crystal, symmetry, system, functional, remark, result
Li3MoP2O8, C2/m, -, r2SCAN+U shifted to the HSE06 gap, -, principal refractive index at 589 nm (axis inclined 20° to c) 1.80; refractive index nb at 589 nm 1.84; index of refraction at 20° to the a-axis for a wavelength of 589 nm 1.84
Zr3Pt2PdZn3, P-62m, "(10-10) surface, 12.4 Å film", DFT-HSE06, doubtful: it includes the strain energy of another functional's geometry, specific surface energy 2.09 J/m^2
ordered CdTa0.5Nb0.5O3, Ima2, -, DFT-r2SCAN, -, calculated Eg (direct) 2.75 eV; calculated E_gap with SO coupling 2.60 eV
C14H16O5, P-1, -, r2SCAN+rVV10, -, electron density-of-states effective mass 15 m₀; effective density of states in the conduction band at 300 K 1.5e+21 cm⁻³; energy of the next conduction band above the lowest one 0.00 eV; effective hole mass 26 m₀; density of states effective mass of holes 11 m₀; Nv at 300 K 9.3e+20 cm⁻³